{"compound": "Ba3MgPtO6", "space_group": "R-3c", "system": "(10-11) surface, ending in O over BaMg, from the bulk band edges", "method": "HSE06", "surface electron affinity (EA) [eV]": 0.1}
{"compound": "AsCd2ClI2Mg", "space_group": "Pm, No. 6", "method": "BEEF-vdW", "me* [m_0]": 0.22}
{"compound": "Cs3I7Th", "space_group": "Cm, No. 8", "method": "r2SCAN+rVV10", "Vzz(Th) [×10²¹ V/m²]": -4.65, "Th-site field-gradient asymmetry parameter": 0.87, "absolute value of eQV_zz/h at the thorium nucleus [MHz]": 350, "highest nuclear quadrupole resonance frequency of thorium [MHz]": 94.5}
{"compound": "Ta9Mo", "space_group": "C2/m", "method": "r2SCAN", "crystallographic density Dx [g/cm3]": 16.13, "mean NN distance [angstrom]": 2.814, "a [angstrom]": 13.55, "unit cell dimension b [angstrom]": 4.650, "c [angstrom]": 5.688, "β (conventional cell) [°]": 97.84}
{"compound": "Co7Zn", "space_group": "P-6m2, No. 187", "method": "r2SCAN", "incompressibility [GPa]": 209}
{"compound": "CaInIrSn", "space_group": "Amm2, No. 38", "method": "HSE06", "calculated E_gap [eV]": 0.0}
{"compound": "Br4PdTl2", "space_group": "P4/mmm, No. 123", "method": "BLYP", "calculated maximum gap around the Fermi energy [eV]": 0.802, "calculated energy separation between the highest filled and lowest empty states [eV]": 0.689}
{"compound": "As3H4MnNS6", "space_group": "R3, No. 146", "method": "r2SCAN and PBEsol+U", "vibrational frequency with the highest IR intensity [1/cm]": 3247, "absolute infrared intensity of the most intense band [km/mol]": 3990, "IR intensity summed over all modes [km/mol]": 8695, "highest polar LO phonon frequency [1/cm]": 3395}
{"compound": "C3H12GaP", "space_group": "P21/m", "method": "r2SCAN+rVV10", "Ga 4s electron count per atom (filled states)": 1.0, "normalized first moment of the occupied Ga 4s projected density of states about the VBM [eV]": -4.93, "Ga 4p electron count per atom (filled states)": 2.1, "normalized first moment of the occupied Ga 4p projected density of states about the VBM [eV]": -0.48, "C 2p electron count per atom (filled states)": 3.6, "normalized first moment of the occupied C 2p projected density of states about the VBM [eV]": -3.98}
{"compound": "HgMgP4Sn2", "space_group": "I-4, No. 82", "system": "substitutional europium impurity at the mercury site (Eu(Hg))", "method": "r2SCAN+rVV10 with HSE06 band edges", "number of unpaired electrons (q = +1)": 6, "number of unpaired electrons (q = 0)": 7}
{"compound": "Al2Ba5Er2O13Zr(0001) surface", "space_group": "P6_3/mmc, No. 194", "system": "BaO termination above Al, from the bulk band edges", "method": "r2SCAN", "remark": "4f levels left out", "surface ionization potential (IP) [eV]": 5.2}
{"compound": "Al6NbTa", "space_group": "P4/mmm, No. 123", "method": "r2SCAN", "mean ε2 over 800–2500 nm (interband only, no Drude term)": 12}